optB86b-vdW gives Mg2Sc2Cu (space group I4/mmm) a D(E) averaged from about 0.4 eV below to about 0.4 eV above EF of 0.952 states/eV per atom.
HSE06 predicts that TaMo15 (space group Pm-3m) (under biaxial strain of +1.5% in the (001) plane, other dimensions fixed) has a D(E) averaged from about 0.4 eV below to about 0.4 eV above EF of 0.452 states/eV per atom and a mean in-plane stress σ∥ (positive = tensile) of 9.438 GPa.
LDA gives CaCuBN (space group P4/nmm) a D(E) averaged from about 0.4 eV below to about 0.4 eV above EF of 0.264 states/eV per atom.
OFR2 gives Ta2Ti2WRu3 (space group P4/mmm) (4/4 superlattice) a D(E) averaged from about 0.4 eV below to about 0.4 eV above EF of 0.642 states/eV per atom.
r2SCAN predicts that Co3AgPt2Sb6 (space group R-3) has a D(E) averaged from about 0.4 eV below to about 0.4 eV above EF of 0.552 states/eV per atom.
optB88-vdW predicts that VCoGe (space group Pnma) (-0.8% biaxial strain in the (001) plane) (remark: doubtful: the average over energy may be far from the value at the Fermi level itself, and can even change the other way) has a D(E) averaged from about 0.4 eV below to about 0.4 eV above EF of 0.903 states/eV per atom.
LDA gives C6H14AgN4O12 (space group P-1) ((001)-plane biaxial strain: +2%) (remark: doubtful: the average over energy may be far from the value at the Fermi level itself, and can even change the other way) a D(E) averaged from about 0.4 eV below to about 0.4 eV above EF of 0.112 states/eV per atom.
r2SCAN gives a neutral missing Ti atom in ScTi2Al4 (space group I4/mmm) (28-atom supercell) a D(E) averaged from about 0.4 eV below to about 0.4 eV above EF of 0.804 states/eV per atom.
HSE06 predicts that Ba3ScBi2O9 (space group P-3m1) has a D(E) averaged from about 0.4 eV below to about 0.4 eV above EF of 0.084 states/eV per atom.
PBEsol gives a neutral Sr vacancy (next to 4 Ga and 12 Zn) in Sr3Zn8Ga3 (space group P-1) (28-atom cell) a D(E) averaged from about 0.4 eV below to about 0.4 eV above EF of 0.373 states/eV per atom.
SCAN+rVV10 predicts that TaSn2PtS8 (space group P2/m) ((001)-plane biaxial strain: +0.5%) (remark: doubtful: the average over energy may be far from the value at the Fermi level itself, and can even change the other way) has a D(E) averaged from about 0.4 eV below to about 0.4 eV above EF of 0.233 states/eV per atom.
r2SCAN gives a P dopant on a C site in Ta2CN (space group P-6m2) (1 out of 8) a D(E) averaged from about 0.4 eV below to about 0.4 eV above EF of 0.467 states/eV per atom.
HSE06 predicts that Fe substituting for Ni in CoNiCuAl3 (space group P4mm) (1 in 4) has a D(E) averaged from about 0.4 eV below to about 0.4 eV above EF of 0.248 states/eV per atom, a spin polarization near EF of -19.86 %, a cell spin magnetic moment of 6.064 μ_B and a highest spin magnetic moment among all atomic sites of 1.813 μ_B.
r2SCAN+SOC predicts that neutral antisite Sb on the Sr sublattice (site 1 of 2) in Sr8BiSb5 (space group I-4) (28-atom supercell) has a D(E) averaged from about 0.4 eV below to about 0.4 eV above EF of 0.500 states/eV per atom.
r2SCAN predicts that a neutral missing Y atom (next to 1 Ga and 7 Zn) in Y4Zn3Ga (space group R-3m) (32-atom supercell) has a D(E) averaged from about 0.4 eV below to about 0.4 eV above EF of 0.735 states/eV per atom.
optB86b-vdW predicts that a neutral Pt interstitial in ScPt5Si (space group P4/mmm) (28-atom cell) has a D(E) averaged from about 0.4 eV below to about 0.4 eV above EF of 0.424 states/eV per atom.
r2SCAN predicts that a S dopant on a Se site (site 1 of 2) in Sc8As3PSe4 (space group R-3m) (1 out of 8) has a D(E) averaged from about 0.4 eV below to about 0.4 eV above EF of 0.407 states/eV per atom.
HSE06 gives substitutional Li in In (space group I4/mmm) (1 out of 32) a D(E) averaged from about 0.4 eV below to about 0.4 eV above EF of 0.391 states/eV per atom.
r2SCAN+rVV10 predicts that Hf8Pd4As3P (space group Cm) has a D(E) averaged from about 0.4 eV below to about 0.4 eV above EF of 0.529 states/eV per atom.
r2SCAN+rVV10 gives PdCrSe4 (space group P2/m) (ferromagnetically ordered) a D(E) averaged from about 0.4 eV below to about 0.4 eV above EF of 0.395 states/eV per atom, a spin polarization near EF of 24.88 % and a highest spin magnetic moment among all atomic sites of 2.933 μ_B.
PBEsol gives a neutral missing Te atom (site 1 of 2) in La8SbP3Te4 (space group R-3m) (32-atom supercell) a D(E) averaged from about 0.4 eV below to about 0.4 eV above EF of 0.512 states/eV per atom.
MS-PBEl gives a neutral missing Al atom (site 3 of 3) in AgAl6 (space group I4/mmm) (35-atom supercell) a D(E) averaged from about 0.4 eV below to about 0.4 eV above EF of 0.339 states/eV per atom.
PBEsol+U predicts that GdPdAl (space group Pnma) has a D(E) averaged from about 0.4 eV below to about 0.4 eV above EF of 0.528 states/eV per atom, a spin polarization near EF of 19.91 % and a highest spin magnetic moment among all atomic sites of 6.957 μ_B.
HISS gives a neutral missing S atom (site 3 of 4) in TaTi2SnS8 (space group C2/m) (24-atom supercell) a D(E) averaged from about 0.4 eV below to about 0.4 eV above EF of 0.157 states/eV per atom.